DFT results

Formula  Symmetry  Functional  Result
C4H3BrN2  P21/c  r²SCAN+D3(BJ)  cell volume V (Z = 4) 485.2 Å³
KMnCl3  Pm-3m  r²SCAN  unit cell volume 124.9 Å³; number of atoms in the cell 5
HgSi2O5  P4/ncc  r²SCAN  unit-cell volume (64 atoms) 1106 Å³
Cd2PbSiSb4  I-42m  PBEsol  volume of the unit cell 524.2 Å³; number of formula units Z 2; volume per atom 32.76 Å³
ordered In$_{0.75}$Ga$_{0.25}$Sb$_{0.25}$P$_{0.75}$  R3m, No. 160  WC  conventional cell volume (hexagonal axes) 625.2 Å³; number of atoms in the cell 24
Th3P4-type La$_3$S$_4$  -  MACE-MPA-0 (machine-learned potential)  cell volume (28 atoms) 661.7 Å³
V2Ga3  P-1  PET-MAD-S 1.6 (machine-learned potential)  conventional cell volume (5 atoms) 71.27 Å³
La$_2$NiO$_6$Zn  C2/m, No. 12  vdW-DF-cx  volume of the unit cell 229.4 Å³; number of formula units Z 2
Ir$_3$MnSc$_2$  P$\bar{3}$m1, No. 164  PBEsol  volume of the conventional unit cell 91.98 Å³; number of formula units Z 1
La$_4$Mn$_2$Ni$_3$Pt$_3$Si$_8$  C2, No. 5  SevenNet-l3i5 (machine-learned potential)  volume of the conventional unit cell (Z = 2) 686.1 Å³
AlAsBiIn  Cm, No. 8  r²SCAN+rVV10  volume of the unit cell 238.9 Å³; number of atoms in the cell 8; volume per atom 29.86 Å³
rock-salt GaTe  -  PBEsol  volume of the conventional unit cell 195.3 Å³; number of formula units Z 4; volume per atom 24.41 Å³